Calculated properties

Task: estimate the HSE06 result for KYTeS (space group R3m).
Answer: theoretical band gap 2.0 eV

Task: estimate the PET-OMat-S (machine-learned potential) result for ZnHgCdSe3 (space group Pmm2) (remark: without LO-TO splitting).
Answer: highest zone-center phonon 204 cm-1